First-principles data

Crystal & Space group & Case & Functional & Remark & E_f [eV] \\
\hline
MnC6N6H8O2 & C2/m & neutral H vacancy (site 2 of 3), 46-atom cell, from the pure elements & r²SCAN+rVV10 & - & 1.30 \\
Mo4Ge3Si5 & P4mm, No. 99 & Vac_Si× center (site 5 of 5), pure-element reservoirs, 48-atom supercell & HSE06 & doubtful: it includes the strain energy of another functional's geometry & 3.56 \\
GaAl2AsSb2 & Cm, No. 8 & Vac_Al× center (next to 1 As and 3 Sb), pure-element reservoirs, 36-atom supercell & PET-MAD-S 1.6+D3(BJ) (machine-learned potential) & - & 2.88 \\
Sn5Ge2Si3 & Imm2 & neutral Sn-on-Ge antisite (site 2 of 2), 30-atom cell, from the pure elements & PET-OMat-S (machine-learned potential) & - & 0.07 \\
Mg5TeSe4 & I-4m2, No. 119 & Vac_Se× center, Wyck. 4f, frac. coords [0, 0.5, 0.64], Se-rich regime & r²SCAN+rVV10 & - & 4.55 \\
Sb3AsTe3 & C2/m & neutral Sb-on-As antisite, 42-atom cell, from the pure elements & rVV10 & - & -0.13 \\
Ta3NbMo2 & P4/mmm, No. 123 & Vac_Mo× center, pure-element reservoirs, 24-atom supercell & HSE06 & doubtful: it includes the strain energy of another functional's geometry & 3.42 \\
Hf2ZrTiS8 & P3m1 & neutral Hf vacancy (site 1 of 2), 36-atom cell, from the pure elements & HSE06+D3(BJ) & doubtful: it includes the strain energy of another functional's geometry & 7.98 \\
ScSbSe2Te & P1 & neutral Sc vacancy (next to 3 Se and 3 Te), 30-atom cell, from the pure elements & BEEF-vdW & doubtful: it includes the strain energy of another functional's geometry & 4.00 \\
KY2CuTeSe3 & Cmcm, No. 63 & Vac_Te× center, tellurium chemical potential at its upper limit & r²SCAN+rVV10 & - & 4.40 \\
TiWCo3Al3 & P-4m2, No. 115 & Vac_Ti× center, pure-element reservoirs, 32-atom supercell & PBEsol & - & 1.58 \\
CsMnBiCl6 & P312, No. 149 & Bi_i× center, pure-element reservoirs, 27-atom supercell & HSE06 & doubtful: it includes the strain energy of another functional's geometry & 2.07 \\
Hg3Zn5S4Te4 & Pm, No. 6 & Hg_i× center, pure-element reservoirs, 32-atom supercell & SevenNet-0+D3(BJ) (machine-learned potential) & - & 0.92 \\
Hf2TaSe6 & - & Vac_Se× center (next to 3 Hf) in a sheet, pure-element reservoirs, 27-atom supercell & vdW-DF-cx & doubtful: it includes the strain energy of another functional's geometry & 3.22 \\
Ruddlesden–Popper NaPrTiO4 & - & Vac_Ti× center, titanium chemical potential at its upper limit & r²SCAN & - & 13.86 \\
CdSn4Se5 & I4, No. 79 & Cd_Se× center (next to 2 Cd and 4 Sn), pure-element reservoirs, 30-atom supercell & PBEsol & - & 1.90 \\
Nd2O2Se (neodymium oxyselenide) & P-3m1, No. 164 & Vac_Se× center, selenium chemical potential at its upper limit & r²SCAN & - & 4.85 \\
InGa2P3 & P2 & neutral O interstitial, 24-atom cell, from the pure elements & PBEsol & - & -1.42 \\
Y6PdIn2 & P-62m, No. 189 & In_i× center, pure-element reservoirs, 27-atom supercell & HSE06 & doubtful: it includes the strain energy of another functional's geometry & -0.06 \\
Ni2W(CN)8 & I4/mcm, No. 140 & Vac_N× center, nitrogen chemical potential at its upper limit & r²SCAN & - & 4.05 \\
V2Se3 & C2/m, No. 12 & Va_Se× center (site 1 of 3), 30-atom supercell, V-rich conditions & r²SCAN & doubtful: it includes the strain energy of another functional's geometry & 1.61 \\
Cu2Sb2Se5 & - & Vac_Sb× center in a sheet, pure-element reservoirs, 36-atom supercell & HSE06 & doubtful: it includes the strain energy of another functional's geometry & 0.10 \\
Sr3LaFe4O12 & Im-3m & neutral Sr vacancy, 40-atom cell, from the pure elements & mBEEF & doubtful: it includes the strain energy of another functional's geometry & 7.34 \\
K2Pt2Sn & C2/c, No. 15 & Vac_Sn× center, tin chemical potential at its upper limit & r²SCAN+rVV10 & - & 2.83 \\
V6WMo & P4/mmm & neutral V vacancy (site 3 of 3), 32-atom cell, from the pure elements & HSE06 & doubtful: it includes the strain energy of another functional's geometry & 2.94 \\
RhZn15 & P312, No. 149 & H_i× center, 48-atom supercell, Rh-rich conditions & r²SCAN+SOC & doubtful: it includes the strain energy of another functional's geometry & 0.78 \\
Pb3SnSe2Te2 & P4mm & neutral Te vacancy (next to 6 Pb), 32-atom cell, from the pure elements & TM & doubtful: it includes the strain energy of another functional's geometry & 1.92 \\
Heusler Pd2HfSn & Fm-3m & neutral Hf vacancy, Hf-rich & r²SCAN & - & 1.44 \\
β-strontium hafnium sulfide & - & Vac_Hf× center, hafnium chemical potential at its upper limit & r²SCAN & - & 7.75 \\
SrH2S2 & P-3m1 & neutral S vacancy, 45-atom cell, from the pure elements & vdW-DF-C09 & doubtful: it includes the strain energy of another functional's geometry & 2.24 \\
Y3PtAuAgIn3 & P3, No. 143 & Pt_i× center, pure-element reservoirs, 27-atom supercell & LDA & doubtful: it includes the strain energy of another functional's geometry & 0.49 \\
beta-arsenic telluride & R-3m, No. 166 & Vac_Te× center, Te-rich chemical potential, lattice site 6c, frac. coords. [0, 0, 0.22] & r²SCAN+rVV10 & - & 1.04 \\